Calculations on AgAlSe2 [P3m1] (+1.5% uniaxial strain along [1-100], other dimensions held) with PBE0 yield a lowest optical phonon at the zone centre (negative if imaginary) of 33.82 cm⁻¹. With r²SCAN, we obtain for BaAuIn₅ [P4/mmm] a nearest neighbours (Au–In) of 2.91 Å, a nearest neighbours (In–In) of 3.08 Å and a nearest neighbours (Ba–In) of 3.45 Å. Calculations on YbAs [Fm-3m] with vdW-DF2 yield a formation energy of -1.1 eV/atom. As measured, YbAs (Fm-3m) has a formation enthalpy of -61.8 kcal/mol, or -1.34 eV/atom (NaCl structure). Calculations on TiAl₈ [I4/mmm] with LDA yield a lowest optical phonon at the zone centre (negative if imaginary) of 131.4 cm⁻¹.